* CsGaCl3 (space group Pm-3m): PBEsol cell volume 132.3 Å³, number of formula units Z 1
* Y3Ag2Ga (space group P4/mmm): HSE06 cell volume (6 atoms) 142.5 Å³, volume per atom 23.75 Å³
* BeZnS2 (space group P-4m2): MACE-MPA-0 (machine-learned potential) cell volume (Z = 1) 68.82 Å³
* Zr2NbWC4 (space group C2/m): PET-OMat-S (machine-learned potential) cell volume 189.6 Å³, number of atoms in the cell 16
* Fe6Co4NiPt (space group C2/m): EAM (force field) (remark: doubtful: it relaxed to a cell whose proportions differ from the given one's by over 8%) cell volume (24 atoms) 273.7 Å³
* SrNbO2Se (space group P4/mmm): AM05 cell volume (5 atoms) 85.85 Å³, volume per atom 17.17 Å³
* In2AlAs3 (space group I-4m2): PBEsol cell volume 315.6 Å³, number of formula units Z 2
* SnHgS2 (space group P-3m1): PBEsol cell volume (4 atoms) 100.6 Å³
* Cr4Ni (space group Fmmm): MACE-MPA-0 (machine-learned potential) cell volume (20 atoms) 232.2 Å³, volume per atom 11.61 Å³
* Cs2TlBiBr6 (space group Fm-3m): PBE cell volume (Z = 4) 1769 Å³
* Sc2AlN3 (space group P-3m1): SevenNet-0 (machine-learned potential) cell volume (6 atoms) 62.79 Å³
* LiHgSeH (space group R-3m): PBEsol+D3(BJ) (remark: doubtful: it relaxed to a cell whose proportions differ from the given one's by over 8%) cell volume (hexagonal axes) 393.7 Å³, number of atoms in the cell 24
* CuAg7S4 (space group Cm): r2SCAN+D3(BJ) cell volume 443.1 Å³, number of atoms in the cell 24
* SrCaLa2Ag2S6 (space group Pm): MACE-MPA-0 (machine-learned potential) cell volume 298.0 Å³, number of formula units Z 1, volume per atom 24.83 Å³
* Sc2AlInN4 (space group Imma): PET-OMat-S (machine-learned potential) cell volume 359.1 Å³, number of formula units Z 4
* Zr5Ge3 (space group P63/mcm): OFR2 cell volume 313.0 Å³, number of atoms in the cell 16